First-principles data

Formula, Space group, Method, Result
Ga3BNP3, Amm2, DFT (PBEsol), volume of the unit cell 248.3 Å³; number of formula units Z 2; volume per atom 15.52 Å³
Ba6Os2N6O, "R-3, no. 148", SevenNet-0 (machine-learned potential), unit cell volume (hexagonal axes) 1016 Å³; number of atoms in the cell 45